DFT (r2SCAN) gives Al3Co4Fe in P4/mmm a magnetic moment of 5.45 μB per formula unit. r2SCAN+rVV10 gives ZnNi8 in I4/mmm a total magnetic moment of 4.70 μB/formula unit. r2SCAN+rVV10 gives MgPd5P4 in P4/mbm a total magnetic moment of 0.00 μB/formula unit. DFT (r2SCAN) predicts that Ti2YLaO5S2 in P4/nmm has a magnetic moment of 0.00 μB/formula unit. DFT (r2SCAN) gives ilmenite-type VCuO3 in R-3 a total magnetization per formula unit of 0.00 Bohr magnetons. r2SCAN+rVV10 predicts that Au4Ag9Li3Te8 in R3 has a total moment μ_tot of 0.00 μB per formula unit. r2SCAN+U gives UInNa2Br8 in P2/m a net moment per formula unit of 3.0 μB. DFT (r2SCAN) gives zinc-blende BePo a total spin moment of 0.00 μB/formula unit. DFT (PBE) gives MnVB8 in P21212 a total spin moment of 0.00 μB/formula unit. DFT (r2SCAN) gives CuMnCaC in P4/nmm a magnetic moment of 2.03 μB per formula unit. DFT (r2SCAN) predicts that MnHg2Rb2S4 in C2/c has a total spin moment per formula unit of 0.00 μB. DFT (r2SCAN) gives Al3AgPa2 in P63/mmc a total spin moment per formula unit of 0.00 μB. DFT (r2SCAN) predicts that Nb2Zr3Ge3 in P4bm has a net moment per formula unit of 0.00 μB. DFT (r2SCAN) predicts that InRhPr in P-62m (remark: 4f moments left out) has a total spin moment of 0.00 μB per formula unit. hybrid DFT (HSE06) predicts that Ti16Ge8O47Te in P1 has a total magnetization per formula unit of 0.00 Bohr magnetons. r2SCAN+rVV10 predicts that BeCN2 in I-4m2 has a magnetic moment of 0.00 μB/formula unit.